{"formula": "Sn2Pb2SSe3", "sg": "P3m1", "xc": "MACE-MPA-0 (machine-learned potential)", "remark": "without LO-TO splitting", "top optical phonon [cm⁻¹]": 188}
{"formula": "C14 zirconium dialuminide", "sg": "P6_3/mmc, hexagonal", "xc": "r2SCAN", "remark": "without LO-TO splitting", "top optical phonon [cm⁻¹]": 482}